hexagonal Se4 Ta3 Te2 (space group P-6m2) by r²SCAN+rVV10 => volume 24.7 A^3/atom
hexagonal N2 Se1 Zr2 (space group P6<sub>3</sub>/mmc) by HSE06 => high-frequency dielectric constant 8.69, refractive index 2.95, birefringence Δn 0.097, R (below E<sub>g</sub>) 0.244, electronic polarizability volume 13.2 Å³ per formula unit
Hf2Se3 (space group Cc), (31-1) surface by r2SCAN => specific surface energy 0.72 J/m2
monoclinic Mg2 Pb2 Se3 Te1 (space group Cm) by PET-OMAD-S (machine-learned potential) => enthalpy of formation -0.77 eV per atom
cubic thallium hexachloroplatinate (space group Fm-3m), (331) facet, top layer 2 Cl (out of TlCl<sub>3</sub>), then TlCl (out of TlCl<sub>3</sub>) and Pt by r²SCAN+rVV10 => height of occupied surface states above the valence-band maximum (VBM) 0.15 eV, directionally averaged tensile surface stress 0.1 N/m
orthorhombic P1 Pd1 Y1 (space group Pnma) by r2SCAN (remark: metallic, and in good metals electrons carry most of the heat) => bulk-to-shear modulus ratio 1.92, longitudinal wave speed c<sub>L</sub> 5.46 km/s, shear wave velocity 3.03 km/s, average speed of sound 3.37 km/s, Debye temperature (Θ<sub>D</sub>) 383 K, glass limit of κ<sub>lat</sub> 0.93 W/m·K
tetragonal Ge10 Rh4 Tm5 (space group P4/mbm), (100) facet by r2SCAN => work function φ 4.21 eV
rhombohedral Cl6 In2 K1 Y1 (space group R3), R3 atomic arrangement with 40% mixed pairs by WC (remark: doubtful: it includes the strain energy of another functional's geometry) => relative energy vs. the R3 ordering with 100% heteroatomic pairs 2.010 meV per atom
tetragonal Ba3 Mn2 S6 (space group I4/mmm), antiferromagnetic order between adjacent (100) planes by PBEsol => calculated density 4.479 g/cm^3, average distance from each atom to its closest neighbor 2.536 Å
Rb2HPO4·2H2O (space group P21/c) by r2SCAN => ⟨q<sub>Bader</sub>⟩(Rb) 0.90 e, ⟨q<sub>Bader</sub>⟩(H) 0.63 e, ⟨q<sub>Bader</sub>⟩(P) 3.85 e, ⟨q<sub>Bader</sub>⟩(O) -1.47 e
HfO<sub>2</sub>(011) [Pbca] on top of hexagonal WN(0001) by r²SCAN+rVV10 (remark: an idealized interface; this method failed its lab check) => relaxed-ion inverse interface capacitance 0.0 m²/F, ΔEOT (relaxed ions) 0.0 Å
monoclinic Bi2 O5 Ti1 (space group C2/c) by r2SCAN => mean Bader basin volume V<sub>Bader</sub> of Bi 19.1 Å^3, mean Bader basin volume V<sub>Bader</sub> of Ti 8.5 Å^3, mean Bader basin volume V<sub>Bader</sub> of O 16.6 Å^3
hexagonal C1 F1 K1 O3 Zn1 (space group P-6c2) by HSE06 => calculated band gap 6.30 eV
tetragonal Bi2 Br1 Er1 O4 (space group P4/mmm), electrons as charge carriers by HSE06 => S (300 K, doping 1e+18 cm⁻³) -328 uV/K, S (300 K, doping 1e+19 cm⁻³) -147 uV/K, S (300 K, doping 1e+20 cm⁻³) -40 uV/K
tetragonal Li4 Mo1 O5 (space group I4) by r²SCAN+U => net spin moment 0.00 μB/atom
hexagonal Al1 C2 Ge1 Ti4 (space group P-6m2) by HSE06 (remark: without LO-TO splitting) => highest optical phonon frequency at Γ 660 cm-1
monoclinic Mg1 O6 Si2 V1 (space group C2/c) by r²SCAN+U => Curie–Weiss temperature -2.3 K
cubic Fe4 Mn1 W1 (space group F-43m) by r2SCAN => W 5d orbital occupancy per atom 5.1, DOS-weighted average of E − E<sub>F</sub> over occupied W 5d states -2.99 eV, Mn 3d orbital occupancy per atom 5.6, DOS-weighted average of E − E<sub>F</sub> over occupied Mn 3d states -2.62 eV, Fe 3d orbital occupancy per atom 6.8, DOS-weighted average of E − E<sub>F</sub> over occupied Fe 3d states -2.71 eV
tetragonal Ge1 Mg2 P4 Sn1 (space group I-4) by r²SCAN + spin-orbit coupling => undoped electrical conductivity over relaxation time along the a axis at 900 K 0.00011 ×10¹⁸ per Ω m s, ratio of c-axis electrical conductivity to relaxation time at 900 K without doping 0.00012 ×10¹⁸ per Ω m s
orthorhombic copper pyrovanadate (space group Fdd2) by PBEsol+U => high-frequency dielectric constant 5.18, ε<sub>ion</sub> 9.03, refractive index 2.28, birefringence Δn 0.178, R (below E<sub>g</sub>) 0.152, electronic polarizability volume 19.7 Å³ per formula unit [measured: Cu2V2O7 (β, C2/c): refractive index 2.055 (at 589 nm)]
triclinic La3 Mg1 O12 Ti4 (space group P1) by r²SCAN+U => ⟨q<sub>Bader</sub>⟩(La) 2.12 e, ⟨q<sub>Bader</sub>⟩(Mg) 1.77 e, ⟨q<sub>Bader</sub>⟩(Ti) 2.12 e, ⟨q<sub>Bader</sub>⟩(O) -1.39 e
UAm3O7 (space group Cmcm) by r²SCAN+U (remark: One compound that might be among its lowest competing phases, U9AmO20 (structure by analogy, space group P-1, with 30 atoms in its primitive cell), went uncalculated, so the energy above the hull may be too low) => energy above the convex hull 3 meV per atom
cubic Cu2 In1 Ta1 (space group Fm-3m), ε<sub>biax</sub> = +2% in the (110) plane by PBEsol => lowest zone-center optical phonon frequency (negative if imaginary) 119.4 cm-1
orthorhombic Ac1 N4 Na2 Tc1 (space group Pmn2<sub>1</sub>) by r2SCAN => energy above the convex hull 5 meV per atom, energy of cohesion 4.54 eV per atom, calculated density 5.10 g/cm^3, E<sub>form</sub> (SOC) -0.648 eV per atom